## AlGaAsI (Cmcm, orthorhombic)
r2SCAN+rVV10 results
volume of the conventional unit cell (Z = 4): 450.9 Å³
volume per atom: 28.18 Å³

## ZnSrSbF (P4/nmm, tetragonal)
DFT (r2SCAN) results
unit cell volume: 174.7 Å³
number of formula units Z: 2

## LaNa₂CsCl₆ (R3, rhombohedral)
hybrid DFT (HSE06) results
unit-cell volume (hexagonal axes, Z = 3): 950.2 Å³

## Ga2AlP2As (P-3m1)
DFT-PBEsol results
unit-cell volume: 102.3 Å³
number of atoms in the cell: 6

## MnAs2O4 (C2)
r2SCAN+U results
unit cell volume: 435.7 Å³
number of formula units Z: 4

## Hg₂Sr (I4/mmm, tetragonal)
DFT (r2SCAN) results
cell volume V (6 atoms): 168.9 Å³

## Mg₂BC₂ (I4/mmm, tetragonal)
hybrid DFT (HSE06) results
unit cell volume: 115.0 Å³
number of atoms in the cell: 10

## VTaCu₆Te₈ (P4̄m2, tetragonal)
MACE-MPA-0 (machine-learned potential) results
unit cell volume: 432.6 Å³
number of atoms in the cell: 16

## RbSnF3 (P21/c)
DFT (r2SCAN) results
cell volume V (80 atoms): 1640 Å³

## Nb₂MgO₄ (Pnnm, orthorhombic)
DFT (r2SCAN) results
volume of the unit cell: 156.1 Å³
number of formula units Z: 2
volume per atom: 11.15 Å³

## Mo₃Ta₂ (I4/mmm, tetragonal)
DFT (r2SCAN) results
conventional cell volume: 164.3 Å³
number of formula units Z: 2

## Al₁₁RhTa₄ (C222, orthorhombic)
DFT-PBE results
volume of the unit cell: 506.6 Å³
number of formula units Z: 2

## Mn₄CsAs₃ (P3̄m1, trigonal)
r2SCAN+rVV10 results
cell volume V (8 atoms): 189.4 Å³

## Pd3Pt2 (I4/mmm)
DFT (r2SCAN) results
unit cell volume (Z = 2): 150.8 Å³
volume per atom: 15.08 Å³

## ordered Cs₀.₅Rb₀.₅Br (R3̄m, rhombohedral)
r2SCAN+rVV10+SOC results
conventional cell volume (hexagonal axes): 521.4 Å³
number of atoms in the cell: 12

## GdSH (P6̄m2, hexagonal)
DFT-PBEsol results
cell volume: 45.05 Å³
number of atoms in the cell: 3

## PtSi₂P₄ (P2/m, monoclinic)
r2SCAN+rVV10 results
unit-cell volume: 267.0 Å³
number of atoms in the cell: 14

## PdKCsO₂ (C2/m, monoclinic)
DFT-PBEsol results
volume of the conventional unit cell (Z = 4): 359.3 Å³

## In₂Ga₂B₂AsSb₅ (Pmm2, orthorhombic)
DFT-PBEsol results
unit cell volume: 304.4 Å³
number of formula units Z: 1
volume per atom: 25.37 Å³

## CuLaSr (Cmcm, orthorhombic)
DFT-PBEsol results
conventional cell volume: 393.8 Å³
number of atoms in the cell: 12

## MoTa₄ (R3̄m, rhombohedral)
DFT (r2SCAN) results
unit cell volume (hexagonal axes, 15 atoms): 262.1 Å³

## Cu₂NbZrSi₄ (P4mm, tetragonal)
hybrid DFT (HSE06) results
volume of the unit cell: 117.2 Å³
number of formula units Z: 1

## Ru₂NbTa (P4/mmm, tetragonal)
MACE-MPA-0 (machine-learned potential) results
cell volume: 64.91 Å³
number of formula units Z: 1

## Mn₂TlRbBr₈ (P3̄, trigonal)
r2SCAN+U+rVV10 results
unit cell volume (12 atoms): 382.8 Å³